Simulation summary

Within r2SCAN, YBS3 [P2_1/c, #14] is found to have an electron effective mass m* of 1.10 mₑ.
CaLa2FeO6 [C2/m] was studied in r2SCAN+U, where its electron effective mass m* equals 2.70 mₑ.
Ge5Si2 [R3m, #160] (P = 4.5 GPa) was studied in r2SCAN, where its electron effective mass m* equals 0.26 mₑ.
Ba3Pa2As2O5 [I4/mmm, #139] was studied in r2SCAN, where its electron effective mass m* equals 17.00 mₑ.